Simulation summary

Formula	Symmetry	Theory	Result
AgCa₂Pt	P2₁/m	DFT-r2SCAN	unit cell volume (8 atoms) 194.7 Å³; volume per atom 24.34 Å³
CuGe₂InP₄	I-4	DFT-r2SCAN	unit cell volume (16 atoms) 329.6 Å³; volume per atom 20.60 Å³
Au₂Nb₅	I4/mmm	DFT-r2SCAN	unit cell volume (Z = 2) 250.0 Å³; volume per atom 17.86 Å³
CuMgO₂	P4/mmm	OFR2	unit cell volume 39.60 Å³; number of atoms in the cell 4
D1a Ni₄W	-	DFT-PBEsol	unit cell volume 112.7 Å³; number of formula units Z 2
lead scandium niobate	Pmm2	DFT-PBEsol	unit cell volume 136.4 Å³; number of atoms in the cell 10; volume per atom 13.64 Å³
CdSiSr	P-6m2	PBE+D3(BJ)	unit cell volume 78.73 Å³; number of atoms in the cell 3; volume per atom 26.24 Å³
AuBa₂N	R-3m	DFT-r2SCAN	unit cell volume (hexagonal axes) 338.3 Å³; number of atoms in the cell 12
Cs₂F₆NaTl	Fm-3m	SevenNet-0 (machine-learned potential)	unit cell volume (Z = 4) 771.6 Å³
AsHgSr	P-6m2	DFT-HSE06	unit cell volume 82.87 Å³; number of atoms in the cell 3
CaIrSn	P-62m	r²SCAN+SOC	unit cell volume (Z = 3) 192.6 Å³
Bi₃K₂S₆Tl	C2/m	DFT-r2SCAN	unit cell volume 655.0 Å³; number of formula units Z 2; volume per atom 27.29 Å³